[PBE] SnSi2O6 (C2): cell volume (18 atoms) = 267.5 Å³
[r2SCAN] Pd4PbBi2P (Imm2): volume of the conventional unit cell = 328.6 Å³, number of formula units Z = 2
[PBEsol+D3(BJ)] KLi2Bi (Pmmn): volume of the conventional unit cell = 206.2 Å³, number of formula units Z = 2
[r2SCAN] Ca2IrPtAl4 intermetallic (Amm2, no. 38): unit cell volume = 321.0 Å³, number of formula units Z = 2
[HSE06] ordered Mg0.5Zn0.5CN2 (I212121, no. 24): volume of the conventional unit cell = 440.4 Å³, number of atoms in the cell = 32
[LDA] wurtzite AlN (P63mc): conventional cell volume (4 atoms) = 41.08 Å³
[r2SCAN+U] manganese titanium oxide MnTiO4 (I41md, no. 109): volume of the conventional unit cell = 236.9 Å³, number of formula units Z = 4
[r2SCAN] Sc2Co4MgZn intermetallic (Amm2, no. 38) (remark: doubtful: the cells may be in different spin or electronic states, so their differences needn't come from the stated change): unit-cell volume = 215.1 Å³, number of formula units Z = 2